| formula | space group | theory | result |
|---|---|---|---|
| stibioclaudetite (SbAsO₃) | - | r²SCAN+rVV10 | volume of the unit cell (Z = 4) 325.4 Å³; volume per atom 16.27 Å³ |
| La7CoN2 | P-3m1 | DFT (r2SCAN) | volume of the unit cell (Z = 2) 572.2 Å³ |